Compound  Space group  Functional  CIELAB lightness  Colour parameter a*  CIE b*  CIELAB chroma C*
ThB4  P4/mbm  r2SCAN  72  3  10  10
Y3Rh2IrZn3  P-62m, #189  r2SCAN  80  0.00  0.00  1
Sr5Cu2In  I4/mcm, #140  r2SCAN  82  -4  7  8
CaY3Co  Pm-3m, #221  r2SCAN  77  6  -2  6
HfNb3Ga2C2  P3m1  r2SCAN  75  0.00  -2  2
MoZn13  C2/m  r2SCAN  81  1  -2  2
LaMg2PtSi  I4mm, #107  r2SCAN  81  4  5  6
Mg8Ag6In  R-3, #148  r2SCAN  84  2  0.00  2